Computed values

compound & space group & theory & result \\
\hline
D024 TiPd3 & P63/mmc & optB86b-vdW & volume of the unit cell 236.2 Å³; number of atoms in the cell 16; volume per atom 14.76 Å³ \\
1T-HfSe2 & P-3m1 & optB86b-vdW & cell volume V (3 atoms) 74.59 Å³ \\
AgCu$_{2}$Au$_{3}$ & C2/m, #12 & PET-MAD-S 1.6 (machine-learned potential) & unit cell volume 187.9 Å³; number of formula units Z 2; volume per atom 15.66 Å³ \\
MgSc$_{2}$O$_{4}$ & R3m, #160 & SevenNet-l3i5 (machine-learned potential) & cell volume V (hexagonal axes, 21 atoms) 262.4 Å³ \\